{"formula": "BaMn(AsO4)2", "sg": "C2/m", "case": "at 600 K", "xc": "r2SCAN+U", "lattice thermal conductivity [W/(m K)]": 1.4, "isotopically pure lattice thermal conductivity [W/(m K)]": 1.4, "lattice thermal conductivity in 100 nm grains [W/(m K)]": 1.4, "lattice thermal diffusivity [mm²/s]": 0.53, "isochoric heat capacity [MJ/(m³ K)]": 2.68, "heat capacity weighted anharmonic linewidth percent of frequency": 7.6}
{"formula": "zircon-type AsO₄Sc", "case": "at 300 K", "xc": "DFT-r2SCAN", "lattice thermal conductivity [W/(m K)]": 9.8, "isotopically pure lattice thermal conductivity [W/(m K)]": 9.8, "lattice thermal conductivity in 100 nm grains [W/(m K)]": 7.2, "lattice thermal diffusivity [mm²/s]": 3.8, "isochoric heat capacity [MJ/(m³ K)]": 2.59, "heat capacity weighted anharmonic linewidth percent of frequency": 1.7}